Calculated properties

According to r²SCAN+U, orthorhombic chromium phosphate (CrPO<sub>4</sub>) in Imma has a conventional cell volume (72 atoms) of 853.9 Å³.

At the GGA-PBEsol level, trigonal Ga<sub>3</sub>InSb<sub>3</sub>As in P3m1 shows a conventional cell volume (8 atoms) of 228.4 Å³.

At the r²SCAN+U level, monoclinic FeNiNa<sub>2</sub>O<sub>4</sub> in P2/c shows a conventional cell volume of 163.7 Å³, a number of formula units Z of 2 and a volume per atom of 10.23 Å³.

According to r²SCAN+rVV10, orthorhombic IrP<sub>2</sub>O<sub>5</sub> in Cmcm has a conventional cell volume (Z = 4) of 399.0 Å³ and a volume per atom of 12.47 Å³.

According to HSE, tetragonal AlGaRh<sub>4</sub>Sc<sub>2</sub> in P4/mmm has a conventional cell volume of 117.7 Å³ and a number of formula units Z of 1.

According to SevenNet-0+D3(BJ) (machine-learned potential), rhombohedral AlGa<sub>3</sub>O<sub>6</sub> in R3 has a conventional cell volume (hexagonal axes) of 286.9 Å³ and a number of formula units Z of 3.

According to r²SCAN, monoclinic Ta<sub>2</sub>LuTlO<sub>8</sub> in P2 has a conventional cell volume of 151.4 Å³ and a number of formula units Z of 1.

According to r²SCAN, orthorhombic Ag<sub>2</sub>Cs<sub>4</sub>PAs in Amm2 has a conventional cell volume of 577.9 Å³ and a number of formula units Z of 2.

At the r²SCAN+rVV10 level, RhAuSn2 in P-3m1 shows a conventional cell volume (Z = 1) of 81.72 Å³.

According to PBE+U, rhombohedral Co<sub>12</sub>EuB<sub>6</sub> in R-3m has a conventional cell volume (hexagonal axes) of 574.0 Å³ and a number of atoms in the cell of 57.

According to r²SCAN+rVV10, monoclinic Bi<sub>12</sub>LaSr<sub>15</sub>Br<sub>4</sub> in P2 has a conventional cell volume (Z = 1) of 1170 Å³.

According to PET-OMAD-S+D3(BJ) (machine-learned potential), triclinic C<sub>16</sub>H<sub>8</sub>F<sub>6</sub>O<sub>6</sub>S<sub>2</sub> in P-1 has a conventional cell volume of 429.3 Å³, a number of formula units Z of 1 and a volume per atom of 11.30 Å³.

At the GGA-PBEsol level, monoclinic Zn<sub>4</sub>Au<sub>4</sub>InMgBa<sub>2</sub> in C2/m shows a conventional cell volume of 531.0 Å³, a number of formula units Z of 2 and a volume per atom of 22.13 Å³.

At the GGA-PBEsol level, famatinite-type Ga<sub>3</sub>InP<sub>4</sub> in I-42m shows a conventional cell volume (16 atoms) of 340.8 Å³.

According to LDA, wurtzite gallium arsenide has a conventional cell volume (4 atoms) of 88.76 Å³.

According to GGA-PBE, monoclinic NiPt<sub>3</sub>GeSi<sub>3</sub> in Pm has a conventional cell volume of 120.2 Å³ and a number of formula units Z of 1.